Simulation summary

Y2ThSi4 [Immm] by r²SCAN -> energy width ΔE of the hyperbolic window 0.00 eV, mean interband ε″ (800–2500 nm) 35
CaNiIrGe2 [I-4m2], 193Ir Mössbauer spectrum by r²SCAN -> isomeric shift of iridium referred to Ir metal -0.10 mm/s
Ba2NiMnClF7 [P21/m] by r²SCAN+U -> dE_g/dP -13.6 meV/GPa, computed change in band gap per unit volumetric strain 0.83 eV, computed dE_g^dir/d ln V 0.82 eV, d ln M/d ln V 0.03, K 60.9 GPa
Y5GaSi2 [I4/mcm] by r²SCAN -> worst-axis ρ0λ 49.3 ×10⁻¹⁶ Ω m², transport spin polarization -11 %
NaYNiWO6 [P21] by r²SCAN+U -> bulk modulus B0 150 GPa
wurtzite beryllium monosulfide by r²SCAN -> electron DOS mass mde 0.68 m0, effective DOS Nc (T = 300 K) 1.4e+19 cm^-3, ΔE to next CB 4.16 eV, hole eff. mass 0.97 m0, valence band DOS mass 1.6 m0, effective density of states at the valence band edge at 300 K 5e+19 cm^-3
CaGeN [P4/nmm] by r²SCAN -> E_form -0.8 eV atom⁻¹
AgRuS3 [P21/c] by r²SCAN+rVV10 -> net magnetic moment μ 0.0 Bohr magnetons per atom
Mg7Zn3O10 [Cmmm] by HSE -> cell volume per atom 9 A^3/atom
Sc12Co5In [Immm] by r²SCAN -> worst-axis ρ0λ 71.9 ×10⁻¹⁶ Ω m², transport spin polarization 21 %
MnAu5 [Cmmm] by GGA-PBEsol (remark: without LO-TO splitting) -> highest optical phonon frequency at Γ 174 cm⁻¹
t-zirconium(IV) oxide, lithium at an interstitial site, in the growth that favours it most by r²SCAN with HSE06 band edges (remark: further charges may be stable) -> formation energy with the Fermi level at midgap -0.26 eV
Ca2Cu3AlGa4 [P-4m2] by TM -> DOS near EF (about ±0.2 eV) 0.417 states/eV per atom
Ti3MnFe4Co4AlSi3 [Fm-3m] by r²SCAN -> largest local moment 2.81 μB, Js 0.38 T, unsigned degree of spin polarisation at EF 100 %, energy change from FM to the most stable non-FM ordering 33 meV per magnetic atom
In4BP5 [R3m], on the lattice of Ga4BP5 by LDA -> DOS near EF (about ±0.2 eV) 0.070 states/eV per atom
Mg2TeSe [Cm], interstitial Mg, in the growth that favours it most by r²SCAN+rVV10 with HSE06 band edges (remark: further charges may be stable) -> formation energy with the Fermi level at midgap 0.75 eV
Al2O3 [Pbca] by r²SCAN with spin–orbit coupling -> r2SCAN-calculated gap including spin-orbit effects 6.70 eV [experiment: Al2O3 (sapphire, R-3c): band gap 9.0 eV]
V4Ru3Pt2 [C2/m] by r²SCAN -> mass density 12 g/cm^3
Ni3Ti3Te2O16 [Cm] by r²SCAN+U and HSE06 -> stiffness coefficient c46 -3.8 GPa
Ti3Mo3Sb2 [R32] by r²SCAN -> E_form -0.4 eV atom⁻¹
Hf6VSb2 [P-62m] by r²SCAN (remark: metallic, and in good metals electrons carry most of the heat) -> bulk/shear modulus ratio 2.49, vl 3.91 km s⁻¹, transverse acoustic velocity 2.00 km s⁻¹, mean sound speed 2.24 km s⁻¹, Debye characteristic temperature 241 K, κph,min 0.58 W/(m K)
MgZn3SeTe3 [R3m] by LDA -> computed energy gap 1.3 eV
Ga4PAsSb2 [I-4] by GGA-PBEsol -> E_form -0.2 eV atom⁻¹
V5Ru6Si [Cmmm], (010) surface, 12.7 Å film by N12 -> DOS near EF (about ±0.2 eV) 1.126 states/eV per atom